DFT results

When monoclinic digallium trisulfide is calculated with HSE06 hybrid DFT, the high-frequency dielectric constant ε_∞ is 5.32, the refractive index is 2.31, the refractive index anisotropy (Δn) is 0.038, the reflectivity below the band gap is 0.156 and the α_el is 15.4 Å³ per formula unit. In experiments on it, the size of the birefringence is 0.0239 (β, monoclinic, single crystal). In experiments on Ga2S3 (γ, F-43m), the electronic permittivity is 5.8 (298 K, infrared reflectivity).